First-principles data

Q: What does r2SCAN+SOC give for free holes in LaAsP4 (P21/m) (remark: The undoped crystal's own electrons and holes change the coefficient by 10 μV/K or more up to 10¹⁸ per cm³ at 300 K, up to 10¹⁹ at 600 K and up to 10²⁰ at 900 K, and the second set's often at heavier doping and lower temperature too. Those values, of which some even have their sign reversed, hang on the gap, and on giving electrons and holes the same relaxation time. r2SCAN usually makes a gap too narrow. HSE06 gives these bands a gap of 0.63 eV)?
A: The highest power factor over relaxation time (300 K) is 14 ×10¹⁰ W/(m K² s), the highest power factor over relaxation time (600 K) is 28 ×10¹⁰ W/(m K² s) and the highest power factor over relaxation time (900 K) is 36 ×10¹⁰ W/(m K² s).

Q: What does HSE06+SOC give for free holes in KTiPSe5 (C2/m)?
A: The highest power factor over relaxation time (300 K) is 9.7 ×10¹⁰ W/(m K² s), the highest power factor over relaxation time (600 K) is 17 ×10¹⁰ W/(m K² s) and the highest power factor over relaxation time (900 K) is 21 ×10¹⁰ W/(m K² s).